Calculated properties

compound & symmetry & system & theory & remark & result \\
\hline
α-Al$_2$O$_3$ & - & pair made of a N substitutional on O and an Al monovacancy & hybrid DFT (HSE06) & N_O–v_Al(+2) can rearrange into a lower defect; N_O–v_Al can rearrange into a lower defect; v_Al can rearrange into a lower defect & binding energy (positive if they attract) (N_O(+2) + v_Al(0) → N_O–v_Al(+2)) 5.61 eV \\
monoclinic C$_9$H$_5$N$_3$ & P2$_1$/c & - & r2SCAN+rVV10 & - & nearest neighbours (C–H) 1.08 Å; nearest neighbours (C–N) 1.16 Å \\
BaAgP & P63/mmc & (0001) surface, ending in half a plane of Ba over AgP, from the bulk band edges & r2SCAN+rVV10 & The ionisation energy lies outside the usual range, so it may be wrong & surface ionization energy 1.4 eV \\
trigonal InGeTe$_3$ & P$\bar{3}$1m & evaluated at temperature T = 300 K & r2SCAN+rVV10 & - & median speed (heat carriers along the best direction) 1.5 km/s; median lifetime (heat carriers along the best direction) 15 ps \\
orthorhombic W$_2$Ru & Cmmm & - & hybrid DFT (HSE06) & - & density of states within about 0.2 eV of the Fermi level 0.559 states/eV per atom \\
tetragonal Mg$_2$Hg$_2$ZnSe$_5$ & I$\bar{4}$m2 & - & hybrid DFT (HSE06) & - & calculated smallest direct gap 1.331 eV \\
WSi2O7 & P42212 & - & DFT (r2SCAN) & - & formation energy -2.7 eV per atom \\
monoclinic Pt$_2$Cu$_3$ & Pm & neutral Cu antisite on the Pt site (site 1 of 4), periodic cell with 30 atoms & DFT (r2SCAN) & - & mean outward shift of the defect site's first shell of neighbours -0.032 Å; largest shift of a host atom 0.050 Å \\